First-principles data

Task: estimate the MACE-MPA-0 (machine-learned potential) result for TaAs2 (No. 139).
Answer: frequency of the lowest Γ-point optical mode (negative values denote imaginary frequencies) 117.3 cm-1

Task: estimate the phonons alone in r²SCAN, at 300 K result for ScBe5 (No. 191).
Answer: mean free path of conduction electrons at 300 K with the r2SCAN meta-GGA 13.5 nm

Q: What does r²SCAN give for hexagonal ReB2 (No. 194)?
A: The volumetric mass density is 12.67 g/cm^3, the cohesive energy is 7.10 eV atom⁻¹ and the N(EF) is 0.20 per eV per atom.
When it is measured, the density is 12.68 g/cm³ (hexagonal, theoretical density from lattice).

Q: What does r²SCAN+rVV10 give for KCaOs4P4 (No. 123)?
A: The magnetic moment is 0.00 μ_B/atom.

Task: estimate the GGA-PBEsol result for cubic Mg2Si.
Answer: Voigt–Reuss–Hill shear modulus 46.77 GPa, Young's modulus (Voigt–Reuss–Hill average) 109.8 GPa, c11 119.3 GPa, c12 24.50 GPa, c44 46.37 GPa and Poisson's ratio from the Hill-averaged bulk and shear moduli 0.174
Experiment gives it a shear modulus of 47.6 GPa (Voigt average from measured stiffnesses), a Young's modulus of 120 GPa (antifluorite), a C11 of 121 GPa (single crystal, 298 K, adiabatic), a C12 of 22 GPa, a C44 of 46.4 GPa (single crystal, 298 K, adiabatic) and a Poisson's ratio of 0.18.

Task: estimate the r²SCAN result for HfWO4 (P21) (+3.6% uniaxial strain along [100]).
Answer: unit-cell parameter a 5.212 Å, length of lattice vector b 4.961 Å, unit-cell parameter c 5.261 Å, volumetric mass density 10.69 g/cm^3, nearest-neighbor distance averaged over all atoms 2.063 Å and minimum first-shell distance around W 2.022 Å

Task: estimate the GGA-PBEsol result for δ-AuSn (No. 194) ((11-20)-plane biaxial strain: +3%).
Answer: calculated energy band gap 0.00 eV
Experimentally, unstrained AuSn (B8_1, P63/mmc) has a band gap of 0 eV (a metal, no gap).

Task: estimate the rev-vdW-DF2 result for AgAuBr2Cl2 (No. 15).
Answer: calculated energy band gap 0.59 eV

Q: What does HSE give for Rb3LaCl6 (No. 167)?
A: The calculated energy band gap is 6.53 eV.

Task: estimate the r²SCAN result for KMoAsO6 (No. 149).
Answer: calculated Kane energy EP of the lowest direct interband transition 0.01 eV

Q: What does rSCAN give for KO3Br (No. 160) (under 3 GPa)?
A: The calculated Eg (direct) is 3.682 eV.

Q: What does GGA-PBEsol give for 4H-Si ((11-20)-plane biaxial strain: +1%)?
A: The unit-cell parameter a is 3.862 Å, the unit-cell parameter c is 12.73 Å, the volumetric mass density is 2.286 g/cm^3, the nearest-neighbor distance averaged over all atoms is 2.359 Å, the minimum first-shell distance around Si is 2.359 Å and the distance from silicon to the furthest atom in its first coordination sphere is 2.390 Å.
Experimentally, unstrained Si (4H, P63/mmc) has a = 3.84, c = 12.59 Å (single crystal, X-ray diffraction). Experimentally, unstrained Si (Fd-3m) has a density of 2.3 g/cm³ (298 K, rounded value).

Task: estimate the r²SCAN+U result for Li5V3O8 (No. 1).
Answer: volumetric mass density 3.84 g/cm^3 and E_compound − E_competing phases 36 meV/atom

Q: What does r²SCAN give for SnS:Na ([Na] = 10^19.08 cm⁻³, growth temperature 310 °C, anion share 1)?
A: The log₁₀ of the valence-band hole concentration in cm⁻³ is 19.53, the acceptor depth is 0.00141 eV and the chemical potential excess over saturation is -0.227 eV.

Task: estimate the GGA-PBE result for YAg2 (I4/mmm) (on the lattice of ScAg2).
Answer: electronic DOS in a window of about ±0.2 eV centered on the Fermi energy 0.387 states/eV per atom and average band velocity magnitude at EF 5.927 10⁵ m/s

Task: estimate the GGA-PBEsol result for LaCu2 (No. 191).
Answer: frequency of the lowest Γ-point optical mode (negative values denote imaginary frequencies) 122.3 cm-1

Task: estimate the PET-OMAD-S (machine-learned potential) result for K2Pb7 (No. 164) (remark: doubtful: it relaxed to a cell whose proportions differ from the given one's by over 8%).
Answer: c44 3.33 GPa

Task: estimate the r²SCAN result for ZrCuSiP (No. 129).
Answer: volumetric mass density 5.83 g/cm^3, E_compound − E_competing phases 17 meV/atom, cohesive energy 5.20 eV atom⁻¹ and N(EF) 0.14 per eV per atom

Q: What does rev-vdW-DF2 give for Th2SeS3 (No. 26) (remark: the crystal is unstable)?
A: The reaction energy for loss of sulfur as a solid is 2.03 eV atom⁻¹.

Task: estimate the GGA-PBEsol result for NaTlO2 (No. 166) ((0001)-plane biaxial strain: -1%).
Answer: frequency of the lowest Γ-point optical mode (negative values denote imaginary frequencies) 135.2 cm-1, average lattice thermal conductivity at 300 K 5.935 W/(m K), basal-plane (⊥ c) lattice thermal conductivity at T = 300 K 6.898 W/(m K), κph ∥ c at 300 K 4.008 W/(m K) and mean phonon thermal conductivity κph at 300 K, excluding phonon-isotope scattering 5.942 W/(m K)

Q: What does LDA (VWN) give for ZnSiN2 (No. 156)?
A: The calculated energy band gap is 0.85 eV.

Task: estimate the r²SCAN result for Sc5OsPb3 (No. 193).
Answer: calculated energy band gap 0.00 eV

Task: estimate the HSE result for HgZnBe2Te4 (I-4).
Answer: calculated energy band gap 2.13 eV

Task: estimate the r²SCAN result for the (21-30) facet of AgCuO2 (No. 194).
Answer: E_surf 0.99 J/m²

Q: What does r²SCAN+rVV10 give for RbTl2F3 (No. 139)?
A: The E_form is -2.19 eV atom⁻¹.

Q: What does r²SCAN+U give for Cr3F7 (No. 2)?
A: The volumetric mass density is 3.06 g/cm^3 and the E_compound − E_competing phases is 59 meV/atom.

Task: estimate the r²SCAN result for spinel CuInSnS4 (No. 74).
Answer: E_form -0.60 eV atom⁻¹

Task: estimate the PET-MAD-S 1.6 (machine-learned potential) result for NbAs (No. 194).
Answer: Voigt–Reuss–Hill shear modulus 63.30 GPa, Young's modulus (Voigt–Reuss–Hill average) 165.4 GPa, c11 197.0 GPa, c12 73.64 GPa, c13 142.5 GPa and c33 242.9 GPa

Q: What does GGA-PBE give for ZrRuN (P4/nmm)?
A: The electronic DOS in a window of about ±0.2 eV centered on the Fermi energy is 0.850 states/eV per atom, the spin polarization near the Fermi level is 3.65 % and the largest local magnetic moment (spin contribution) is 0.456 Bohr magnetons.

Q: What does r²SCAN+rVV10 give for Co3CrO4(OH)4 (No. 160)?
A: The E_form is -1.45 eV atom⁻¹.

Task: estimate the r²SCAN result for Au2S (No. 224) ((001)-plane biaxial strain: +2%).
Answer: volumetric mass density 9.613 g/cm^3, nearest-neighbor distance averaged over all atoms 2.288 Å, minimum first-shell distance around Au 2.288 Å, distance from gold to the furthest atom in its first coordination sphere 2.288 Å and out-of-plane strain ε⊥ for the (001) orientation -3.673 %
In experiments on unstrained Au2S (cubic, Pn-3m), the density is 11 g/cm³ (298 K).

Task: estimate the r²SCAN result for NaLaS2 (Fd-3m).
Answer: calculated energy band gap 2.78 eV